Computed values

Compound  Symmetry  Case  Theory  Remark  Electron-phonon coupling constant λ  Electronic MFP λ$_e$ (T = 300 K) [nm]  observed
SrLaAgCu  F-43m  on the lattice of CaLaAgCu  r2SCAN  -  0.473  5.098  -
Al$_7$Hf  No. 225  -  r2SCAN  -  0.591  7.254  -
NiAl7  C2/m  -  r2SCAN  -  0.414  11.04  -
Heusler LuCu2In  Fm-3m  -  r2SCAN  -  0.326  10.35  -
HfRuCoGa  F-43m  -  PBEsol  doubtful  0.035  55.93  -
ZnGe  No. 12  -  PBEsol  -  0.432  11.26  -
Cu$_4$AgLa  No. 216  -  r2SCAN  -  0.284  8.114  -
Al$_3$Rh$_2$Ti  No. 6  -  r2SCAN  -  0.405  4.516  -
AgCdYCa  No. 216  -  r2SCAN  -  0.365  6.733  -
bcc Na  -  -  r2SCAN  -  0.176  46.06  electron–phonon coupling constant 0.16 (recommended thermodynamic lambda)